Crystal; Space group; Functional; Remark; Result
Ca3Pb4Se7; R3; r²SCAN+rVV10; -; "unit-cell volume (hexagonal axes) 1168 Å³; number of atoms in the cell 42; volume per atom 27.80 Å³"
HgSb2F12; R-3, no. 148; r²SCAN+rVV10; -; "unit-cell volume (hexagonal axes) 627.8 Å³; number of atoms in the cell 45"
Sr2PtAl; Amm2, no. 38; BEEF-vdW; -; "unit cell volume 244.5 Å³; number of atoms in the cell 8"
La4Ga2O9 cuspidine; -; r²SCAN+rVV10; -; cell volume (60 atoms) 970.8 Å³
Zr5Nb3Pd2; Amm2, no. 38; HSE; doubtful: it relaxed to a cell whose proportions differ from the given one's by over 8%; "volume of the conventional unit cell 396.8 Å³; number of atoms in the cell 20"
RbMgSiSe3; Cm, no. 8; r²SCAN+rVV10; -; unit cell volume (Z = 4) 655.9 Å³
Rb2Fe4O9; R-3m, no. 166; r²SCAN; -; "cell volume V (hexagonal axes) 730.4 Å³; number of formula units Z 3"
Hf2AgIn3; P4/mmm, no. 123; r²SCAN; -; volume of the unit cell (Z = 1) 125.0 Å³
MgCdZr6; Cmmm, no. 65; r²SCAN; -; "conventional cell volume 357.1 Å³; number of formula units Z 2; volume per atom 22.32 Å³"
Pd4NiCuGa2; P4/mmm, no. 123; HSEsol; -; unit cell volume (Z = 1) 105.7 Å³
In5As3S3; Pmm2, no. 25; r²SCAN+rVV10; -; "cell volume 307.8 Å³; number of atoms in the cell 11; volume per atom 27.98 Å³"
Sb3Te2; R-3m; r²SCAN+rVV10; -; "volume of the unit cell (hexagonal axes) 468.6 Å³; number of formula units Z 3"
RhIn; P63/mmc; HSE; -; "volume of the unit cell 75.14 Å³; number of formula units Z 2; volume per atom 18.79 Å³"
Na2BePbP2; P3m1, no. 156; r²SCAN; -; "unit cell volume 131.5 Å³; number of formula units Z 1; volume per atom 21.91 Å³"
HfZrIr6B; P4mm; GGA-PBE; -; "volume of the conventional unit cell 134.4 Å³; number of atoms in the cell 9; volume per atom 14.94 Å³"
AlTaO4; I41/amd, no. 141; GGA-PBE; -; "volume of the unit cell 260.2 Å³; number of atoms in the cell 24"
Heusler Ru2VSi; -; HSE06+D3; -; unit cell volume (Z = 4) 196.6 Å³
Pb4SbAsBr2; I-4m2, no. 119; PET-OMAD-S (machine-learned potential); -; volume of the conventional unit cell (16 atoms) 500.4 Å³
NiVP2; P63/mmc, no. 194; SevenNet-l3i5 (machine-learned potential); -; "unit cell volume 104.5 Å³; number of atoms in the cell 8"
C12H8BrCuN2; P-1; r²SCAN+rVV10; -; "conventional cell volume (Z = 2) 548.2 Å³; volume per atom 11.42 Å³"
Ti4ZrN4; I4/m, no. 87; SevenNet-l3i5 (machine-learned potential); -; "cell volume 200.7 Å³; number of formula units Z 2"
Li2ZrGeO; P4/mmm, no. 123; r²SCAN; -; unit cell volume (Z = 1) 67.35 Å³
Zn6SeSTe4; P3, no. 143; GGA-PBE; -; cell volume V (Z = 1) 325.4 Å³
Cd2Al2Se3Te2; P-3m1, no. 164; HSE06+D3; -; "cell volume V (9 atoms) 246.0 Å³; volume per atom 27.33 Å³"
AlGaO2Cl2; Pmm2, no. 25; vdW-DF3-opt1; -; "unit cell volume (6 atoms) 92.09 Å³; volume per atom 15.35 Å³"
HfTiNb6; Cmmm, no. 65; SOGGA; -; "cell volume 281.6 Å³; number of formula units Z 2"
IrRh; Pmmm; PET-OMat-S (machine-learned potential); -; "unit cell volume 85.60 Å³; number of atoms in the cell 6"
NbSiC2; P3m1; SevenNet-0 (machine-learned potential); -; "volume of the unit cell 147.0 Å³; number of atoms in the cell 12"
B2 YAu; Pm-3m, no. 221; PBE0; -; "unit cell volume 46.38 Å³; number of atoms in the cell 2"
Ca2MgO3; Immm, no. 71; PET-MAD-S 1.6 (machine-learned potential); -; unit cell volume (Z = 2) 147.8 Å³
SnMgO2; P21/m, no. 11; r²SCAN; -; "volume of the conventional unit cell 128.4 Å³; number of formula units Z 2"
NbW; Cmme, no. 67; GGA-PBEsol; -; "volume of the unit cell 131.9 Å³; number of formula units Z 4"